Computed values

rhombohedral AlCTi₂ in No. 166 by r2SCAN+SOC => unit cell volume (hexagonal axes, 12 atoms) 167.1 Å³
monoclinic Cd₃STe₂ in No. 5 by DFT-HSE06 => unit-cell volume 339.4 Å³, number of atoms in the cell 12
rhombohedral OSc₂Zn in No. 160 by MACE-MPA-0 (machine-learned potential) => unit cell volume (hexagonal axes) 187.1 Å³, number of formula units Z 3
alpha-P₂W by DFT-r2SCAN => cell volume 176.4 Å³, number of formula units Z 4, volume per atom 14.70 Å³
orthorhombic HfO₈Ti₂Zr in No. 21 by DFT-PBEsol => unit-cell volume 304.1 Å³, number of formula units Z 2
monoclinic Al₆FeMo in No. 12 by DFT (LDA) => cell volume V (Z = 2) 218.0 Å³
tetragonal FeMnSn₄ in No. 97 by DFT-PBEsol => unit cell volume (Z = 2) 225.3 Å³, volume per atom 18.77 Å³
monoclinic Au₂O₁₆S₄Y in No. 12 by DFT-r2SCAN => cell volume V (Z = 2) 638.0 Å³